Simulation summary

With DFT (PBEsol), we obtain for V_Si (q = 0) (next to 5 Si, 1 Ti and 4 Zr) in ordered Zr₀.₅Ti₀.₅Si₂ (No. 13) (calculated in a cell of 36 atoms) an average outward breathing displacement of the defect's nearest neighbours of 0.000 Å and a displacement d_max of the most displaced host atom of 0.150 Å.
Calculations on a neutral Al vacancy in AlIr (R-3m) (32-atom cell) with r2SCAN meta-GGA yield an average outward breathing displacement of the defect's nearest neighbours of -0.025 Å and a displacement d_max of the most displaced host atom of 0.076 Å.